Computed values

Q: What does r2SCAN with HSE06 band edges give for the Li_Zn defect in magnesium zinc sulfide (MgZn2S3) (space group Imm2, #44)?
A: The number of unpaired electrons (q = +1) is 0.00, the number of unpaired electrons (q = 0) is 1 and the number of unpaired electrons (q = -1) is 0.00.

Q: What does r2SCAN with HSE06 band edges give for F on Te's site in CoGeTe (space group Pbca)?
A: The number of unpaired electrons (q = +1) is 0.00 and the number of unpaired electrons (q = 0) is 1.

Q: What does r2SCAN+rVV10 with HSE06 band edges give for Ni on Sn's site in Cu2MgSnTe4 (space group I-42m)?
A: The number of unpaired electrons (q = 0) is 0.00 and the number of unpaired electrons (q = -1) is 3.

Q: What does r2SCAN+rVV10 with HSE06 band edges give for the V_I defect in RbMgAsI6 (space group P312, #149)?
A: The number of unpaired electrons (q = +1) is 0.00, the number of unpaired electrons (q = 0) is 1 and the number of unpaired electrons (q = -1) is 0.00.